Simulation summary

## cubic Li-V-Ir-Ga compound LiVIrGa (F-43m), 193Ir Mössbauer parameters
DFT-r2SCAN results
Ir Mössbauer isomer shift with respect to iridium metal: 1.23 mm/s
quadrupole splitting (QS) at the Ir site: 0.00 mm/s

## monoclinic La-Ni-Ir compound La₈Ni₂Ir (C2/m), 193Ir Mössbauer parameters
DFT-r2SCAN results
Ir Mössbauer isomer shift with respect to iridium metal: 3.76 mm/s

## TaIrAl (I4mm), 193Ir Mössbauer spectrum
DFT-r2SCAN results
Ir Mössbauer isomer shift with respect to iridium metal: 0.43 mm/s

## tetragonal Mg-Ir-Bi compound Mg₂IrBi (P4/mmm), 193Ir Mössbauer parameters
DFT-r2SCAN results
Ir Mössbauer isomer shift with respect to iridium metal: -0.11 mm/s

## monoclinic magnesium iridium silicide Mg₂Ir₂Si₃ (C2/m), 193Ir Mössbauer parameters
DFT-r2SCAN results
Ir Mössbauer isomer shift with respect to iridium metal: 0.69 mm/s

## rhombohedral Sc-Ir-Au-Zn compound Sc₄IrAu₂Zn (R-3m), 193Ir Mössbauer parameters
DFT-r2SCAN results
Ir Mössbauer isomer shift with respect to iridium metal: 2.10 mm/s

## RhIrB (P21/m), 193Ir Mössbauer spectrum
DFT-r2SCAN results
Ir Mössbauer isomer shift with respect to iridium metal: -0.09 mm/s

## Ba8Rh2Ir (C2/m), 193Ir Mössbauer spectrum
r2SCAN+rVV10 results
Ir Mössbauer isomer shift with respect to iridium metal: 3.11 mm/s

## CuNi2IrO6 (P1), 193Ir Mössbauer spectrum
DFT-r2SCAN results
Ir Mössbauer isomer shift with respect to iridium metal: 0.22 mm/s

## Mg6Rh2Ir (P-3m1), 193Ir Mössbauer spectrum
DFT-r2SCAN results
Ir Mössbauer isomer shift with respect to iridium metal: -0.25 mm/s

## triclinic nickel iridium selenide NiIrSe₆ (P-1), 193Ir Mössbauer parameters
DFT-r2SCAN results
Ir Mössbauer isomer shift with respect to iridium metal: -0.63 mm/s

## monoclinic Sr₂La₆Cu₃IrO₁₆ (C2/m), 193Ir Mössbauer parameters
DFT-r2SCAN results
Ir Mössbauer isomer shift with respect to iridium metal: -0.99 mm/s